Simulation summary

r²SCAN gives RuPt2Sn4 (space group R-3m) a CIE 1976 lightness of 76, an a* of 0.00, a yellowness (b*) of -4 and a CIELAB chroma of 4. r²SCAN gives CdZnSe2 (space group R3m) (ε_biax = -1% in the (0001) plane) an energy difference ΔE with respect to the unstrained lattice of 1.804 meV per atom and a ⟨σ_∥⟩ (tension positive) of -1.033 GPa. HSE06+BSE gives hexagonal LiIO3 (at p = 5 GPa) a binding energy of the first direct exciton of 0.709 eV, a first bright exciton energy E_X of 4.222 eV and a n at 589 nm including e–h interaction of 2.221. Experimentally, LiIO3 (hexagonal, P63) at ambient pressure has a refractive index of 1.883 (at 633 nm). r²SCAN gives BaMg2IrZn (space group P4/mmm) (remark: metallic, and in good metals electrons carry most of the heat) a ratio of bulk modulus to shear modulus of 2.74, a speed of sound (longitudinal) of 3.81 km s⁻¹, a transverse elastic wave velocity v_t of 1.89 km s⁻¹, a mean sound velocity v_m of 2.12 km s⁻¹, a T_Debye of 215 K and a minimum lattice thermal conductivity κ_min of 0.49 W m-1 K-1. r²SCAN gives Y5NiS4 (space group C2/m) a N(E_F) of 0.50 per eV per atom. r²SCAN+rVV10 gives CaGeTe2 (space group Pm) a V/N of 30.6 Å^3/atom. r²SCAN with HSE06 band edges predicts that the Mg–Cd2SeTe(001) interface (remark: this method failed a lab check: a barrier's change between two contacts on one III–V crystal; this method failed a lab check: a barrier's change between two nitrides or other such compounds on Si or Ge) has an n-type Schottky barrier height of -0.35 eV and a p-type Schottky barrier height of 1.45 eV. r²SCAN+rVV10 predicts that GeO (space group Imm2) (remark: elastically unstable) has an elastic constant C11 of 128 GPa, an elastic constant C12 of -1.3 GPa, an elastic constant C13 of 17.0 GPa, an elastic constant C22 of 14.7 GPa, an elastic constant C23 of 0.1 GPa and an elastic constant C33 of 20.6 GPa.